DFT results

| Compound | Space group | Functional | Remark | Result |
|---|---|---|---|---|
| ordered CdSe₀.₅Te₀.₅ | No. 166 | r2SCAN+rVV10 | - | unit cell volume (hexagonal axes) 300.8 Å³; number of atoms in the cell 12 |
| TaCrFe₂Ir₁₂ | No. 25 | DFT (PBEsol) | not the ground state | cell volume 221.1 Å³; number of atoms in the cell 16; volume per atom 13.82 Å³ |
| Ir₇Rh₂ | No. 162 | MS0 | - | unit cell volume (9 atoms) 123.4 Å³; volume per atom 13.71 Å³ |
| PdNiSn₄ | No. 123 | DFT (LDA) | - | unit cell volume (6 atoms) 124.0 Å³ |
| bcc platinum | - | EAM (force field) | - | volume of the unit cell 30.19 Å³; number of atoms in the cell 2 |
| BaSb4O6 | P4/mmm | WC | - | volume of the unit cell 180.7 Å³; number of atoms in the cell 11 |
| Ba₂Zn₂PAsO | No. 8 | DFT (PBEsol) | - | cell volume V 300.4 Å³; number of atoms in the cell 14 |
| cubic SnTiO₃ | - | DFT (LDA) | - | unit cell volume 57.99 Å³; number of atoms in the cell 5; volume per atom 11.60 Å³ |
| Ge₂CSn₃Si₂ | No. 8 | PET-MAD-S 1.6 (machine-learned potential) | - | unit cell volume 362.0 Å³; number of formula units Z 2; volume per atom 22.63 Å³ |
| silver antimony selenide | No. 166 | r2SCAN+rVV10 | - | cell volume V (hexagonal axes, 12 atoms) 281.0 Å³ |
| Hf₃C₂ | No. 194 | DFT (PBEsol) | - | unit cell volume 149.4 Å³; number of atoms in the cell 10 |
| BaCuSeF | No. 129 | PET-OMat-S (machine-learned potential) | - | cell volume (Z = 2) 167.7 Å³ |
| FeIr₃Al₂ | No. 164 | HISS | - | unit cell volume 79.72 Å³; number of atoms in the cell 6 |
| MgNi₃ | No. 221 | r2SCAN+rVV10 | - | unit-cell volume (Z = 1) 46.48 Å³; volume per atom 11.62 Å³ |
| CdSn₂Te₃ | No. 164 | r2SCAN+rVV10 | - | volume of the unit cell (Z = 1) 181.9 Å³; volume per atom 30.31 Å³ |
| RuO2 | P42/mnm | PW91 | - | unit cell volume 63.92 Å³; number of atoms in the cell 6 |